First-principles data

Au3Ni–amorphous Al2O3 interface; DFT (r2SCAN) (remark: a learned potential made the glass); electrode work function (WF) after interface cleavage 5.046 eV; unrelaxed work of adhesion 0.747 J m-2
largely disordered AgNi on amorphous ZrO2 with 7 O/nm² between them; DFT (r2SCAN) (remark: a learned potential made the glass); electrode work function (WF) after interface cleavage 5.542 eV
Tl3Zr–amorphous Al2O3 interface; DFT (r2SCAN) (remark: a learned potential made the glass); electrode work function (WF) after interface cleavage 3.54 eV; unrelaxed work of adhesion 0.479 J m-2